rhombohedral Bi2Te2S(0001)/monoclinic TaON(100) interface | r2SCAN+rVV10 | ideal work of separation: 0.289 J/m2 | smallest cross-interface atomic separation: 3.04 Å | interface dipole barrier: -0.322 eV
Fm-3m CsF(100) on P42/mnm SnO2(110), fit 2 | r2SCAN+rVV10 | ideal work of separation: 0.681 J/m2 | smallest cross-interface atomic separation: 1.98 Å | interface dipole barrier: -1.73 eV
tetragonal NiF2(100)/SnSe(010) (Cmcm) interface | r2SCAN+rVV10 | ideal work of separation: 0.36 J/m2 | smallest cross-interface atomic separation: 3.00 Å | interface dipole barrier: 0.83 eV
tetragonal MgF2(100)/fluorite CaF2(110) interface | r2SCAN+rVV10 | ideal work of separation: 0.597 J/m2 | smallest cross-interface atomic separation: 1.95 Å | interface dipole barrier: 3.15 eV
cubic Ta3Al2C(110)/rhombohedral RbDyS2(0001) interface | r2SCAN+rVV10 (remark: this method failed a lab check: work of separation) | ideal work of separation: 0.389 J/m2
orthorhombic SnS(100)/hexagonal CdS(10-10) interface | r2SCAN+rVV10 | work of separation W_sep: 0.39 J/m2 | min. cross-interface atomic distance: 2.77 Å | interface dipole potential step: -0.85 eV
mullite-type Bi2Al4O9(010)/tetragonal InGaSb2(100) [zincblende (110)] interface | r2SCAN+rVV10 | ideal work of separation: 0.25 J/m2 | smallest cross-interface atomic separation: 2.23 Å | interface dipole barrier: -0.85 eV
Pnma GdAlO3(100) on P2/c Lu2WO6(001) | r2SCAN+rVV10 | ideal work of separation: 2.42 J/m2 | smallest cross-interface atomic separation: 1.93 Å | interface dipole barrier: -0.13 eV